- trigonal potassium magnesium beryllium nitride (KMgBe3N3) (#162): r2SCAN+rVV10 magnetic moment 0.00 μB/formula unit
- trigonal strontium ruthenium antimonide (Sr3RuSb3) (#156): r2SCAN meta-GGA magnetic moment 0.00 μB/formula unit
- orthorhombic ZnGa4As4Te (#44): r2SCAN meta-GGA magnetic moment 0.00 μB/formula unit
- CuAlCl4 (I-4): r2SCAN+rVV10 magnetic moment 0.00 μB/formula unit
- CoO2 (R-3m): HSE06+D3(BJ) (remark: other calculations of this phase find no net moment) magnetic moment 1.00 μB/formula unit
- Tm5Lu3O12 (R-3): r2SCAN meta-GGA (remark: 4f moments left out) magnetic moment 0.00 μB/formula unit
- rhombohedral PbBiNiNbO6 (#146): r2SCAN+U magnetic moment 0.00 μB/formula unit
- Ti2Si2O7 (C2/m): r2SCAN meta-GGA magnetic moment 0.00 μB/formula unit
- orthorhombic MnUO4 (manganese uranate) (#74): r2SCAN+U magnetic moment 5.00 μB/formula unit
- CrPd4 (I4/m): vdW-DF2 (remark: not the ground state) magnetic moment 3.50 μB/formula unit
- orthorhombic chromium silver telluride (CrAg3Te4) (#46): r2SCAN meta-GGA (remark: another spin order may be lower) magnetic moment 2.53 μB/formula unit
- B1 erbium arsenide: TPSS (remark: not the ground state) magnetic moment 2.88 μB/formula unit
- orthorhombic Mg3HfTi2Pt6 intermetallic (#65): MS-PBEl (remark: another spin order may be lower) magnetic moment 1.59 μB/formula unit
- orthorhombic Fe2CoPt intermetallic (#63): WC (remark: another spin order may be lower) magnetic moment 7.37 μB/formula unit
- PbRuTeO6 (P312): HSE03 (remark: other calculations of this phase find no net moment) magnetic moment 2.00 μB/formula unit
- monoclinic titanium cobalt selenide (Ti4CoSe8) (#12): DFT (PBEsol) magnetic moment 0.93 μB/formula unit
- monoclinic Rb2AsCl5 (#14): r2SCAN+rVV10 magnetic moment 0.00 μB/formula unit
- cubic antiperovskite Sr3BiN: r2SCAN+rVV10 magnetic moment 0.00 μB/formula unit
- Mg2PtSi (P63/mmc): HSE06+D3 magnetic moment 0.00 μB/formula unit
- hexagonal MnBi (manganese bismuth) (#194): DFT (PBE) magnetic moment 3.46 μB/formula unit
- antiperovskite Sc3InN (Pm-3m): r2SCAN meta-GGA magnetic moment 0.00 μB/formula unit
- monoclinic K2Ti6O13 (potassium hexatitanate) (#8): r2SCAN+rVV10 magnetic moment 0.00 μB/formula unit
- monoclinic Eu2O2(SO4) (europium oxysulfate) (#15): revPBE+D3 magnetic moment 12.00 μB/formula unit
- Hf2Co2Cu (Immm): r2SCAN meta-GGA magnetic moment 0.00 μB/formula unit
- Ra2Mg(BO3)2 (R-3m): r2SCAN meta-GGA magnetic moment 0.00 μB/formula unit
- monoclinic manganese vanadium oxide (Mn2VO5) (#15): r2SCAN meta-GGA (remark: other calculations of this phase find no net moment) magnetic moment 9.00 μB/formula unit
- Ba2MoO4 (I4/mmm): r2SCAN meta-GGA magnetic moment 0.00 μB/formula unit
- SrNiOS (Pmmm): revPBE (remark: doubtful; another spin order may be lower) magnetic moment 1.20 μB/formula unit
- AgBiS2 (Fd-3m): DFT (PBEsol) magnetic moment 0.00 μB/formula unit
- hexagonal gadolinium silver silicide (GdAgSi) (#187): r2SCAN meta-GGA magnetic moment 7.40 μB/formula unit
- tetragonal lanthanum hydride (La2H5) (#123): r2SCAN meta-GGA magnetic moment 0.00 μB/formula unit
- Cs2MnHgF6 (Fm-3m): r2SCAN meta-GGA (remark: other calculations of this phase find no net moment) magnetic moment 3.0 μB/formula unit